RuIn31P32 (space group Cmm2) by r²SCAN+rVV10 => unit cell volume 3229 Å³, number of formula units Z 2, volume per atom 25.23 Å³